Calculated properties

Crystal  Symmetry  Functional  Remark  Calculated electronic band gap [eV]
La2GaFeO6  R-3  LDA (VWN)  not the ground state; doubtful: the gap is so narrow that the bands may be crossed or inverted  0.1
triclinic C12H12BiCl3N2  P-1  HSE06  -  4.3
rhombohedral BaNiZn2  R3m  OFR2  -  0.0
cubic F6ScV  Fm-3m  r²SCAN+U  -  1.8
hexagonal ReB2 (rhenium diboride)  P63/mmc  HSE06  -  0.0
triclinic AgCu2F8Si  P-1  r2SCAN  -  0.1
tetragonal ordered Mg0.5Zn0.5S  I-42d  HSE06  -  3.9
Zn2As2O7  P-1  HSE06  -  4.1